Computed values

C10H10N2O8S2Zn [P-1] was studied in r2SCAN+rVV10, where its C45 equals 0.0 GPa, its C46 equals 1.5 GPa and its C56 equals 0.8 GPa.